First-principles data

At the derived from AFQMC on cohesion (with the RPA's size correction) level, Sn3BaS4 (R-3m, rhombohedral) shows a correlation component E_coh^corr of the cohesive energy of 2.05 eV/atom.